r²SCAN predicts that the V-Mo-Au compound V14MoAu (P4/mmm, tetragonal) has a ρ_calc of 7.64 g/cm^3.
HSE06 predicts that Al4 Ge4 K1 Na3 O16 (P2_1, monoclinic) has a computed band gap E_g of 5.77 eV.
r²SCAN+rVV10 predicts that P4/mmm NbRu(101) on Cmcm BaZnOS(110) has a shortest nearest-neighbour distance across the interface of 1.90 Å and an interface dipole Δ of 1.06 eV.
rev-vdW-DF2 predicts that an ultrathin sheet of S1 Se1 Sn2 (Pmc2_1, orthorhombic) (4-layer-thick film) has a cleaving energy of 0.48 J m⁻².
r²SCAN+rVV10 predicts that bilayer LuBiTe3 (remark: this method failed a lab check: work of separation) has an ideal work of separation of 0.286 J m⁻².
HSE06 predicts that Pb1 Si1 Te3 (P-31m, trigonal) (remark: doubtful: it includes the strain energy of another functional's geometry) has a formation energy per atom of -0.18 eV per atom.
r²SCAN+rVV10 predicts that C12H12O4 (C2/m, monoclinic) has a C 2p electron count per atom (filled states) of 2.6, an occupied C 2p band centre relative to the VBM of -4.05 eV, a H 1s electron count per atom (filled states) of 0.7, an occupied H 1s band centre relative to the VBM of -5.26 eV, an O 2p electron count per atom (filled states) of 4.4 and an occupied O 2p band centre relative to the VBM of -3.36 eV.
r²SCAN predicts that LaY3Sc4O12 (Pm) has a C44 of 103 GPa, a C55 of 84.5 GPa, a C66 of 83.5 GPa, a C15 of 8.4 GPa, a C25 of -1.9 GPa and a C35 of 2.2 GPa.
r²SCAN gives ABW-type LiZnPO4·H2O a maximum e_33 over all directions of 0.40 C m⁻², a maximum longitudinal piezoelectric strain coefficient of 6.6 pC/N, a maximum shear piezoelectric charge constant of 7.7 pC/N, a largest longitudinal open-circuit electric field per unit uniaxial stress of 122 mV m/N, a square of the largest thickness-shear coupling factor k of 2.8 % and a maximum effective transverse piezoelectric coefficient e_31,f of 0.25 C m⁻².
r²SCAN with HSE06 band edges gives a Nb_{Hf} center in antipolar orthorhombic hafnia an ε(-1/0) − E_v of 4.33 eV.
r²SCAN with HSE06 band edges predicts that Ni3B on c-BN(001) (remark: this method failed its lab check) has an electron barrier height of 2.78 eV and a hole barrier height of 3.00 eV.
r²SCAN predicts that the Y-Au-In-Al compound Y2Au4InAl3 (P-4m2, tetragonal) has an unscreened Drude plasma frequency ħω_p of 5.58 eV, a smallest principal Drude plasma energy ħω_p of 5.16 eV, a lowest volume plasmon energy E_p of 11.40 eV, a plasmonic FOM (−Re ε/Im ε) at 633 nm of 0.50, a solar absorptance α_s (opaque) of 38 % and a visible light transmission (VLT) through a 10 nm film of 38 %.
r²SCAN gives the palladium indium phosphide Pd8InP2 (C2/m, monoclinic) a P 3p electron count per atom (filled states) of 3.4 and an occupied P 3p band center relative to the Fermi level of -5.52 eV.
HSE06 predicts that Cs2H2SiP4O14 (P-1) has a computed minimum direct band gap of 7.13 eV and a computed band gap including spin-orbit coupling of 7.13 eV.
TM gives NaAg2BiBrCl5 (P1) a computed band gap E_g of 2.72 eV.
HSE06 gives Pb8 S1 Se7 (P-6m2, hexagonal) a computed band gap E_g of 1.69 eV.
r²SCAN+rVV10 with HSE06 band edges gives I on Se's site in Sr2Ge2Se5 (P21/c) (site 4e at 0.32 0.51 0.29, in the growth that favours it most) (remark: further charges may be stable) a formation energy at the VBM for charge state +1 of -0.44 eV and a formation energy at the VBM for charge state -1 of 3.53 eV.
r²SCAN gives the titanium manganese germanide Ti6MnGe (R3m, rhombohedral) a formation energy per atom of -0.16 eV per atom.
MACE-MPA-0 (machine-learned potential) predicts that a neutral Va_{As} center in As1 Ge2 Ni9 (P4/mmm, tetragonal) (48-atom cell, chemical potentials of the pure elements) has a ΔE_f of 2.07 eV.
r²SCAN + SOC predicts that the cesium cerium iron oxide Cs2CeFe2O6 (R-3m, rhombohedral) has a m_L(Ce) with the spin axis along [0.50 1 −0.02] of -0.021 Bohr magnetons.
r²SCAN gives the Tb-Rh-Sn compound TbRhSn (P-62m, hexagonal) a bulk modulus of 117 GPa.
r²SCAN predicts that the Nb-Rh-Pt compound NbRh5Pt6 (Immm, orthorhombic) has a volume per atom of 14.8 Å³ per atom.
HSE06 gives the lithium thallium iridium chloride LiTl2IrCl6 (P-3m1, trigonal) a computed minimum direct band gap of 3.38 eV, a computed band gap including spin-orbit coupling of 3.03 eV and a computed direct band gap with SOC of 3.16 eV.
PET-MAD-S 1.6 (machine-learned potential) predicts that chalcopyrite zinc tin arsenide (I-42d, tetragonal) ((001) biaxial strain, ε = +0.5%) has a lowest ω_opt(Γ) (< 0 if imaginary) of 72.15 cm⁻¹.
r²SCAN+rVV10 gives Ba4SbBr3 (P2/c) a N(E_F) of 0.48 per eV per atom.
HSE06 + SOC gives half-Heusler ZrRhBi an intrinsic charge-carrier density (n_i, 600 K) of 1.1e+15 cm^-3 and an intrinsic charge-carrier density (n_i, 900 K) of 1.1e+17 cm^-3.
BLYP+D3(BJ)-ATM gives Au2 Si1 Te4 Zn1 (I-42m, tetragonal) a volume per atom of 29.3 Å³ per atom.
r²SCAN + SOC predicts that Ge1 Se1 Te3 Zr1 (Cmc2_1, orthorhombic) (remark: The undoped crystal's own electrons and holes change the coefficient by 10 μV/K or more up to 10¹⁸ per cm³ at 600 K and up to 10¹⁹ at 900 K, and the second set's often at heavier doping and lower temperature too. Those values hang on the gap, and on giving electrons and holes the same relaxation time. r2SCAN usually makes a gap too narrow. HSE06 gives these bands a gap of 0.84 eV) has an undoped Seebeck coefficient at 300 K in the density-of-states scattering model of 448 μV/K, an undoped Seebeck coefficient at 600 K in the density-of-states scattering model of 234 μV/K and an undoped Seebeck coefficient at 900 K in the density-of-states scattering model of 154 μV/K.
r²SCAN + SOC gives the strontium magnesium antimonide SrMg5Sb4 (P-3m1, trigonal) (remark: The undoped crystal's own electrons and holes change the coefficient by 10 μV/K or more up to 10¹⁸ per cm³ at 600 K and up to 10¹⁹ at 900 K, and the second set's often at heavier doping and lower temperature too. Those values hang on the gap, and on giving electrons and holes the same relaxation time. r2SCAN usually makes a gap too narrow. HSE06 gives these bands a gap of 0.71 eV) an intrinsic charge-carrier density (n_i, 600 K) of 7.5e+16 cm^-3 and an intrinsic charge-carrier density (n_i, 900 K) of 1.3e+18 cm^-3.
HSE06 + SOC predicts that hole transport in Ga1 In1 S2 Se2 Zn1 (P1, triclinic) has a peak thermoelectric power factor per relaxation time at 300 K of 10 ×10¹⁰ W/(m K² s), a peak thermoelectric power factor per relaxation time at 600 K of 30 ×10¹⁰ W/(m K² s) and a peak thermoelectric power factor per relaxation time at 900 K of 45 ×10¹⁰ W/(m K² s).
perturbation theory (r²SCAN) predicts that the yttrium zirconium oxide YZrO3 (C2, monoclinic) has a clamped-ion permittivity ε_∞ used for AMSET transport calculations of 6.7.
r²SCAN with HSE06 band edges predicts that F on O's site in LaAsO4 (I41/a) (in the growth that favours it most) has a formation energy ΔE_f with the Fermi level at the center of the bandgap of 1.23 eV.